DFT results

When Ta$_{2}$NbC$_{3}$ [P$\bar{3}$m1, No. 164] is calculated with GGA-PBE, the cell volume V (6 atoms) is 67.46 Å³.
When CoPd$_{3}$ [P4/mmm, No. 123] is calculated with EAM (force field), the cell volume V is 56.66 Å³, the number of atoms in the cell is 4 and the volume per atom is 14.17 Å³.
When Mg2Ir5ZnP2 [P4/mbm] is calculated with r2SCAN meta-GGA, the cell volume V is 289.2 Å³, the number of atoms in the cell is 20 and the volume per atom is 14.46 Å³.
When Sc2ZnO4 [Fd-3m] is calculated with rigid-ion Morse (force field), the cell volume V (56 atoms) is 663.3 Å³.
We ran r2SCAN meta-GGA on Na$_{3}$Hg [P6$_{3}$/mmc, No. 194] and found that its cell volume V (8 atoms) is 225.2 Å³.
We ran GGA-PBEsol on CaCu2O2 [I41/amd] and found that its cell volume V is 257.4 Å³ and its number of formula units Z is 4.
When Mg$_{3}$Rh [Pmmn, No. 59] is calculated with r2SCAN meta-GGA, the cell volume V is 138.7 Å³ and the number of formula units Z is 2.
We ran GGA-PBEsol on hcp La [P63/mmc] and found that its cell volume V (2 atoms) is 69.07 Å³.
When TiV$_{4}$Mo [Cmmm, No. 65] is calculated with r2SCAN meta-GGA, the cell volume V is 170.3 Å³ and the number of formula units Z is 2.
When Pb3InTe4 [Pm-3m] is calculated with r2SCAN meta-GGA, the cell volume V (Z = 1) is 271.6 Å³.
When MnFeB [Fmmm, No. 69] is calculated with revTPSS, the cell volume V (24 atoms) is 209.8 Å³.
We ran HSE06 hybrid DFT on SrMnSO$_{6}$ [P312, No. 149] and found that its cell volume V (9 atoms) is 104.3 Å³.
We ran r2SCAN+rVV10 on BaLaAlS4 [P21/m] and found that its cell volume V (Z = 2) is 358.7 Å³ and its volume per atom is 25.62 Å³.
When zinc-blende BeTe is calculated with PBE+D4, the cell volume V (8 atoms) is 175.3 Å³.
When Be$_{2}$HBO$_{3}$F$_{2}$ [P2, No. 3] is calculated with HSE06 hybrid DFT, the cell volume V is 94.59 Å³ and the number of formula units Z is 1.
When KSnBrF$_{2}$ [P2$_{1}$/m, No. 11] is calculated with r2SCAN+rVV10, the cell volume V (Z = 2) is 235.7 Å³.
We ran DFT-LDA on In$_{2}$PSb [P$\bar{4}$m2, No. 115] and found that its cell volume V is 114.9 Å³ and its number of formula units Z is 1.
When Pb$_{3}$SnSe$_{3}$Te [Amm2, No. 38] is calculated with DFT-LDA, the cell volume V is 449.1 Å³ and the number of formula units Z is 2.
We ran r2SCAN meta-GGA on CuMg3O4 [I4/mmm] and found that its cell volume V (16 atoms) is 147.8 Å³ and its volume per atom is 9.240 Å³.
We ran r2SCAN meta-GGA on YSiGeNbSe$_{8}$ [I$\bar{4}$m2, No. 119] and found that its cell volume V (24 atoms) is 619.2 Å³ and its volume per atom is 25.80 Å³.
We ran HSE06 hybrid DFT on AgZn$_{2}$O(BO$_{3}$) [P2$_{1}$/c, No. 14] and found that its cell volume V (Z = 4) is 430.4 Å³.
When Sr2ZnSeO6 [Fm-3m] is calculated with HSE06 hybrid DFT, the cell volume V (40 atoms) is 464.6 Å³.
We ran PET-OMat-S (machine-learned potential) on NaBaCaAgBr$_{6}$ [R3, No. 146] and found that its cell volume V (hexagonal axes, Z = 3) is 1022 Å³ and its volume per atom is 34.07 Å³.
When Y$_{2}$Fe$_{3}$Rh$_{2}$B$_{4}$ [Fmmm, No. 69] is calculated with r2SCAN meta-GGA, the cell volume V is 539.4 Å³, the number of atoms in the cell is 44 and the volume per atom is 12.26 Å³.